Calculated properties

crystal & symmetry & system & theory & remark & result \\
\hline
ZnS & - & Li migration by the vacancy mechanism, zinc-blende, on Zn's site, paired with a vacancy of Zn, charge -3 & DFT-r2SCAN & The guest and the vacancy have formal charges of one sign, so they may repel, and be kept together only by the definition; this method missed its lab check & migration barrier (in all three dimensions) 1.20 eV \\
NH$_{4}$H$_{2}$PO$_{2}$ & Cmme & - & r2SCAN+rVV10 & - & distance to the next valence band 0.22 eV \\
Au$_{4}$LaBa & I-4m2 & - & DFT-r2SCAN & - & permittivity at 633 nm (ε1) -1.7; permittivity at 633 nm (ε2) 14 \\
ordered Zn$_{0.25}$Hg$_{0.75}$S & R3m & - & DFT-r2SCAN & doubtful: the gap is so narrow that the bands may be inverted & hole mass (harmonic mean over directions) 0.087 m_e \\